DFT results

Calculations on ScSbTe3 [Pnma] with strained cells' stresses (r²SCAN+rVV10) yield a longitudinal modulus used as AMSET input of 47 GPa.

With strained cells' stresses (r²SCAN+rVV10), we obtain for ottemannite tin sesquisulfide [Pnma, #62] (temperature: 600, carriers: electrons, doping: 19) a longitudinal modulus used as AMSET input of 56 GPa.

With strained cells' stresses (r²SCAN), we obtain for Cd2Si2AsP3 [C2] a longitudinal modulus used as AMSET input of 133 GPa.